Computed values

Compound  Space group  Case  Functional  Remark  Result
CaPd6Ge4  P-6m2  -  DFT-r2SCAN  metallic, and in good metals electrons carry most of the heat  bulk over shear modulus 3.14; longitudinal sound speed 4.76 km/s; transverse sound speed 2.25 km/s; mean sound speed 2.53 km/s; Debye temperature 297 K; minimum lattice thermal conductivity 0.80 W/(m K)
Ga1 O12 Sb1 Ti4  P2_12_12  (101) surface plane  DFT-r2SCAN  -  surface energy 1.27 J/m²
trirutile-type Li2MoF6  -  -  r2SCAN+U  -  electron density of states mass 12 m_e; effective density of conduction states at 300 K 1e+21 per cm³; distance to the next conduction band of its spin 0.00 eV; distance to the conduction bottom of the other spin 1.16 eV; hole mass 10 m_e; hole density of states mass 5.5 m_e
Mg2 S1 Se1  P-4m2  -  derived from AMSET without the carriers' screening of phonons (r2SCAN's bands fitted to HSE06's, with spin-orbit coupling), and from the phonons' Boltzmann equation (r2SCAN+rVV10)  -  peak figure of merit with electrons at 900 K for the lattice scaled from 300 K 0.062
Ca2Mg12In7  P-3  -  DFT-r2SCAN  metallic, and in good metals electrons carry most of the heat  bulk over shear modulus 1.92; longitudinal sound speed 4.27 km/s; transverse sound speed 2.37 km/s; mean sound speed 2.64 km/s; Debye temperature 272 K; minimum lattice thermal conductivity 0.60 W/(m K)
Li1 Nb1 O2  R3m  F atom occupying an O lattice site, 3a position (0, 0, 0.42), optimal growth conditions for forming this defect  r2SCAN with HSE06 band edges  further charges may be stable  formation energy with Fermi level in mid gap 2.24 eV
O6 Tm3 Y1  Pm  -  DFT-HSE06  4f levels left out  theoretical band gap 5.66 eV
Ba1 Ir1 Sr4  C2/c  -  DFT-r2SCAN  -  formation energy -0.12 eV per atom
NbO-type MoN  -  neutral C at an interstitial site, supercell of 24 atoms, under molybdenum-rich conditions  r2SCAN-L  doubtful: it includes the strain energy of another functional's geometry  formation energy 0.25 eV
wurtz-kesterite Li2ZnSnSe4  -  -  DFT-r2SCAN  signs depend on the cell's orientation  piezoelectric strain coefficient (d31) -0.5 pC/N; piezoelectric strain coefficient (d32) 0.6 pC/N; piezoelectric strain coefficient (d33) 0.0 pC/N; piezoelectric strain coefficient (d35) 4.9 pC/N
Hf2 Ni1 Si3  Fmmm  -  WC  doubtful: it includes the strain energy of another functional's geometry  formation energy -0.72 eV per atom
rocksalt BaTe  -  cell and ions relaxed in r2SCAN+rVV10  an optimally tuned hybrid with spin-orbit coupling  -  theoretical least direct gap 3.13 eV
O3 S1 Zn4  I-42m  at 12 GPa  r2SCAN+D3(BJ)  -  lowest optical phonon at the zone centre (negative if imaginary) 102.1 cm⁻¹; mean electronic relative permittivity 4.798; long-wavelength refractive index (mean over directions) 2.190
Bi1 C1 La3  Pm-3m  -  r2SCAN+rVV10  -  absorption of a small sphere in water (400 to 700 nm) 13 μm²/μm³; absorption of a small sphere in water (700 to 1350 nm) 12 μm²/μm³
Rh2InAl  P4/mmm  -  DFT-r2SCAN  -  interband ε2 (3 eV) 11; interband ε2 (5 eV) 6.2
Ir1 Ni1 W2  Pmmm  -  DFT-r2SCAN  -  unscreened plasma energy of free electrons 5.52 eV; least unscreened plasma energy over polarisations 4.94 eV; lowest plasmon 15.29 eV; sunlight absorbed by an opaque piece 36 %; daylight through a 10 nm film 13 %; width of hyperbolic range 0.00 eV
perovskite RbCuF3  I4/mcm  -  DFT-r2SCAN  -  highest phonon frequency 537 cm-1; highest longitudinal phonon frequency at gamma 537 cm-1; mean phonon frequency 217 cm-1; Debye temperature of the mean phonon frequency 417 K; widest phonon gap 0 cm-1; zero point energy 40.4 meV/atom
Al8 Cu1  I4/mmm  (100) surface plane, 8.4 Å thick layer  DFT-r2SCAN  -  density of states within about 0.2 eV of the Fermi level 0.312 states/eV per atom
Pt2NiIn  P4/mmm  -  DFT-r2SCAN  -  interband ε2 (3 eV) 11; interband ε2 (5 eV) 6.5
TiNiSn(110) (F-43m)/Cu3NbSe4(110) (P-43m) heterojunction  -  -  r2SCAN+rVV10 with HSE06 band edges  -  valence offset (film less substrate) 0.51 eV; conduction offset (film less substrate) -1.04 eV
Cu1 Ga1 Pt1 Rh1  F-43m  -  DFT-r2SCAN  -  volume 13.4 Å³ per atom
Al4SiO8  C2/m  electrons  HSE06 with spin–orbit coupling  -  highest power factor over relaxation time (300 K) 2.7 ×10¹⁰ W/(m K² s); highest power factor over relaxation time (600 K) 7.4 ×10¹⁰ W/(m K² s); highest power factor over relaxation time (900 K) 13 ×10¹⁰ W/(m K² s)
AgCu2NbSe4  P-42m  N on Se's site  r2SCAN+rVV10 with HSE06 band edges  further charges may be stable  unpaired electrons (charge 0) 1; unpaired electrons (charge -1) 0.00
B1 Nd1 Ni4  P6/mmm  -  DFT-r2SCAN  -  absorption of a small sphere in water (400 to 700 nm) 15 μm²/μm³; absorption of a small sphere in water (700 to 1350 nm) 4.3 μm²/μm³